Computed values

When Cs₂PdI₆ (space group I4/mmm, no. 139) is calculated with r²SCAN+rVV10, the cell volume V is 724.3 Å³ and the number of atoms in the cell is 18. We ran r²SCAN on LiCaN (space group P4₂/mmc, no. 131) and found that its cell volume V is 92.59 Å³ and its number of formula units Z is 2. We ran PET-OMat-S (machine-learned potential) on CsRbLi₂Br₃Cl (space group Amm2, no. 38) and found that its cell volume V (16 atoms) is 530.0 Å³ and its volume per atom is 33.12 Å³. We ran HSE06 on Zn₂SiO₄ (zinc silicate) (space group Pnma, no. 62) and found that its cell volume V is 297.6 Å³ and its number of formula units Z is 4. When Zn₄As₂Se (space group Cmcm, no. 63) is calculated with r²SCAN, the cell volume V (28 atoms) is 592.8 Å³. When Pd₄H₃ (space group Pm3̄m, no. 221) is calculated with r²SCAN, the cell volume V is 67.41 Å³ and the number of formula units Z is 1. We ran vdW-DF3-opt2 on zinc-blende aluminum phosphide (space group F4̄3m, no. 216) and found that its cell volume V is 165.1 Å³ and its number of formula units Z is 4. We ran LDA on Ge₃S₅Te (space group P31m, no. 157) and found that its cell volume V (9 atoms) is 182.6 Å³. We ran PBEsol on L12 Ni₃In and found that its cell volume V (Z = 1) is 49.95 Å³ and its volume per atom is 12.49 Å³. When Fr2AgSbBr6 (space group Fm-3m) is calculated with r²SCAN+rVV10, the cell volume V is 1394 Å³ and the number of atoms in the cell is 40. When defect chalcopyrite zinc gallium selenide is calculated with r²SCAN, the cell volume V (Z = 2) is 338.1 Å³ and the volume per atom is 24.15 Å³. When WSO₆ (space group P42₁2, no. 90) is calculated with PBEsol, the cell volume V (16 atoms) is 217.0 Å³ and the volume per atom is 13.56 Å³.